Calculated properties

crystal	space group	case	theory	remark	result
α-Ge	-	bismuth on a lattice site complexed with bismuth on a lattice site	HSE06	shallow levels aren't counted	highest charge state in which the defect is stable 2 e; lowest charge at which the defect is stable 0 e
alpha-quartz SiO2	-	hydrogen interstitial	HSE06	shallow levels aren't counted	highest charge state in which the defect is stable 1 e; lowest charge at which the defect is stable -1 e
ferroelectric orthorhombic HfO2	-	lanthanum at the hafnium position complexed with magnesium at the hafnium position	HSE06	the host may rearrange around La_Hf–Mg_Hf(+2); shallow levels aren't counted	highest charge state in which the defect is stable 2 e
HfZrO4	Pc	W on Hf's site next to a vacancy of O, an ordered alloy	HSE06	shallow levels aren't counted	highest charge state in which the defect is stable 4 e
monoclinic Ga2O3	-	iron at the gallium position complexed with hafnium at the gallium position	HSE06	shallow levels aren't counted	highest charge state in which the defect is stable 1 e; lowest charge at which the defect is stable 0 e
2H-MoS2	P63/mmc	carbon at the sulfur position complexed with fluorine at the sulfur position	HSE06	shallow levels aren't counted	highest charge state in which the defect is stable 0 e; lowest charge at which the defect is stable -2 e
monoclinic ZrO2	P21/c	Ca on Zr's site next to Ga on Zr's site	HSE06	the host may rearrange around Ca_Zr–Ga_Zr(+1); a lower state of Ca_Zr–Ga_Zr(+1) may be missing; a level of Ca_Zr–Ga_Zr may be missing; shallow levels aren't counted	highest charge state in which the defect is stable 1 e
zinc-blende GaP	-	tellurium at the phosphorus position complexed with the hydrogen interstitial	HSE06	Te_P–H_i(+2) is lower with its parts further apart; shallow levels aren't counted	highest charge state in which the defect is stable 2 e
monoclinic InGaZnO4	P2/m	lithium at the zinc position, ordered alloy phase	HSE06	shallow levels aren't counted	highest charge state in which the defect is stable 1 e; lowest charge at which the defect is stable -1 e
diamond cubic Si	Fd-3m	Ga on Si's site next to interstitial C	HSE06	the host may rearrange around Ga_Si–C_i(+1); shallow levels aren't counted	highest charge state in which the defect is stable 1 e
rutile SnO2	-	fluorine at the oxygen position complexed with indium at the tin position	HSE06	shallow levels aren't counted	highest charge state in which the defect is stable 1 e; lowest charge at which the defect is stable 0 e
wurtzite GaN	-	iron at the gallium position complexed with a vacant nitrogen site	HSE06	shallow levels aren't counted	highest charge state in which the defect is stable 3 e; lowest charge at which the defect is stable -1 e
β-Si3N4	-	aluminum at the silicon position complexed with carbon at the nitrogen position	HSE06	shallow levels aren't counted	highest charge state in which the defect is stable 1 e; lowest charge at which the defect is stable -2 e
zinc-blende InP	F-43m	sulfur at the phosphorus position complexed with tin at the indium position	HSE06	shallow levels aren't counted	highest charge state in which the defect is stable 2 e; lowest charge at which the defect is stable 0 e
4H-SiC	-	fluorine interstitial complexed with the fluorine interstitial	HSE06	the host may rearrange around F_i–F_i(+2); shallow levels aren't counted	highest charge state in which the defect is stable 2 e
cubic CaF2	Fm-3m	fluorine divacancy	HSE06	shallow levels aren't counted	highest charge state in which the defect is stable 2 e; lowest charge at which the defect is stable -1 e